{"formula": "Sc2NbVO7", "sg": "Cm", "xc": "LAK", "remark": "doubtful: it includes the strain energy of another functional's geometry", "enthalpy of formation [eV atom⁻¹]": -3.3}
{"formula": "trigonal KBa3Mn6Ga2As8", "sg": "P-3m1", "xc": "DFT (r2SCAN)", "enthalpy of formation [eV atom⁻¹]": -0.8}
{"formula": "triclinic PdIrSe6", "sg": "P-1", "xc": "r2SCAN+rVV10", "electron effective mass m* [m₀]": 2.30}
{"formula": "WO3", "sg": "R-3c", "xc": "DFT (r2SCAN)", "pressure derivative of the band gap [meV/GPa]": 138, "calculated band-gap deformation potential dE_g/d ln V [eV]": -6.27, "calculated volume deformation potential of the minimum direct band gap [eV]": -6.27, "inverse volume compressibility [GPa]": 45.5, "measured": "WO3 (P21/c): bulk modulus 27 GPa"}
{"formula": "MgGa2SiO6", "sg": "R3", "xc": "r2SCAN+D3(BJ)", "static relative permittivity": 12}
{"formula": "trigonal Y3CuZn2", "sg": "P-3m1", "xc": "DFT-PBEsol", "ρλ figure of merit for basal-plane transport [10⁻¹⁶ Ω m²]": 15.66, "product of resistivity and electron mean free path along the c direction [10⁻¹⁶ Ω m²]": 22.54, "VRH Poisson's ratio": 0.289, "polycrystalline longitudinal sound velocity [km/s]": 4.395, "speed of sound (shear waves, polycrystal) [km/s]": 2.393, "θD from the mean sound velocity [K]": 286.9}
{"formula": "tetragonal CrNi6Au", "sg": "P4/mmm", "xc": "DFT (r2SCAN)", "electron occupation of the 3d subshell per chromium atom": 5.1, "occupied Cr 3d band center relative to the Fermi level [eV]": -2.47, "electron occupation of the 3d subshell per nickel atom": 8.8, "occupied Ni 3d band center relative to the Fermi level [eV]": -1.98, "electron occupation of the 5d subshell per gold atom": 9.6, "occupied Au 5d band center relative to the Fermi level [eV]": -5.39}
{"formula": "tetragonal RhRuO4", "sg": "I4_1md", "xc": "DFT (r2SCAN)", "plasma energy ħω_p [eV]": 2.24, "root-mean-square Fermi velocity [×10⁵ m/s]": 2.29, "resistivity–mean free path product (ρλ) [×10⁻¹⁶ Ω m²]": 25.4, "smallest principal plasma frequency [eV]": 1.71, "plasma frequency along the direction where it is highest [eV]": 2.46, "ρ × λ (best axis) [×10⁻¹⁶ Ω m²]": 22.9}
{"formula": "monoclinic RbKAs2O6", "sg": "C2/c", "xc": "DFT (r2SCAN)", "convex hull distance ΔE_hull [meV per atom]": 6, "cohesive energy per atom [eV atom⁻¹]": 4.10, "volumetric mass density [g/cm^3]": 3.65}
{"formula": "trigonal Bi2InO6", "sg": "P321", "xc": "DFT (r2SCAN)", "R(450 nm) [%]": 19, "R(550 nm) [%]": 15, "R(633 nm) [%]": 23, "R(650 nm) [%]": 24}
{"formula": "monoclinic palladium selenate", "sg": "C2/c", "case": "at 300 kelvin", "xc": "DFT (r2SCAN)", "phonon thermal conductivity (κph) [W/(m·K)]": 5.0, "monoisotopic lattice thermal conductivity [W/(m·K)]": 5.0, "lattice contribution to the thermal conductivity with 100 nm grains [W/(m·K)]": 3.6, "phononic thermal diffusivity [mm²/s]": 2.5, "CV/V [MJ/(m³ K)]": 1.97, "anharmonic linewidth/frequency (heat-capacity-weighted, %)": 2.9}
{"formula": "Ba8Cu4(AsO4)7(PO4)", "sg": "Pm", "xc": "r2SCAN+U", "volumetric mass density [g/cm^3]": 4.52, "E_hull (compound itself excluded from the hull) [meV per atom]": 3}
{"formula": "Al2NP", "sg": "P3m1", "xc": "DFT-PBEsol", "softest optical mode frequency at q = 0 (negative if unstable) [cm⁻¹]": 74.62}
{"formula": "ScIn(BO3)2", "sg": "R-3", "case": "Sn on In's site", "xc": "r2SCAN with HSE06 band edges", "emission bandwidth at 300 K for hole capture by a center of charge -1 [eV]": 0.76}
{"formula": "trigonal CuNiIn3", "sg": "P3m1", "xc": "DFT-PBEsol", "c33 [GPa]": 212.7, "c44 [GPa]": 48.00, "directionally averaged bare plasma frequency [eV]": 5.682, "ab-plane unscreened plasma frequency [eV]": 6.058, "Drude ħω_p (c-axis component) [eV]": 4.844, "mean ρ0 × λ over crystal directions [10⁻¹⁶ Ω m²]": 15.55}
{"formula": "tetragonal Lu2CoGa8", "sg": "P4/mmm", "xc": "DFT (r2SCAN)", "CIELAB lightness L*": 84, "CIELAB red-green coordinate a*": 0.00, "b* coordinate in CIELAB colour space": 1, "chroma C*": 1}